Crystal  Symmetry  Functional  Result
Al4Au3Ca2Ge2  Cmmm  r²SCAN  Im ε_inter at ħω = 3 eV 14; Im ε_inter at ħω = 5 eV 6.1
TiSbS2  R-3m  r²SCAN  Im ε_inter at ħω = 0.5 eV 23; Im ε_inter at ħω = 0.75 eV 22; Im ε_inter at ħω = 1 eV 32; Im ε_inter at ħω = 1.25 eV 18; Im ε_inter at ħω = 1.5 eV 14; Im ε_inter at ħω = 2 eV 10